Task: estimate the r²SCANh result for Cu2InBSe4 (space group I-4).
Answer: calculated band gap 1.66 eV

Q: What does hybrid DFT (HSE06) give for InZr4N3 (space group P63/mmc)?
A: The calculated band gap is 0.00 eV.

Task: estimate the hybrid DFT (HSE06) result for Na3US4 (space group P2/c).
Answer: calculated band gap 2.52 eV

Q: What does DFT (r2SCAN) give for SrScO (space group P-1)?
A: The calculated band gap is 0.00 eV.